Calculated properties

When MnNiSi (No. 189) is calculated with r2SCAN, the energy above hull is 6 meV/atom, the cohesive energy is 4.71 eV/atom, the states at Fermi level is 0.24 per eV per atom, the unenhanced Sommerfeld coefficient is 1.68 mJ/(mol K²) and the density is 6.50 g/cm³.
We ran r2SCAN on CaMg2Zn (No. 129) and found that its energy above hull is 39 meV/atom, its cohesive energy is 1.88 eV/atom, its states at Fermi level is 0.48 per eV per atom, its unenhanced Sommerfeld coefficient is 4.52 mJ/(mol K²) and its density is 2.62 g/cm³.
When YbIr3B2 (No. 191) is calculated with r2SCAN, the energy above hull is 0.0 meV/atom, the cohesive energy is 6.66 eV/atom, the states at Fermi level is 0.76 per eV per atom, the unenhanced Sommerfeld coefficient is 10.74 mJ/(mol K²), the density is 16.13 g/cm³ and the formation energy with spin-orbit coupling is -0.686 eV/atom.
We ran r2SCAN on Y3Mg2Pd3 (No. 193) and found that its energy above hull is 19 meV/atom, its cohesive energy is 4.24 eV/atom, its states at Fermi level is 0.72 per eV per atom, its unenhanced Sommerfeld coefficient is 13.60 mJ/(mol K²) and its density is 6.04 g/cm³.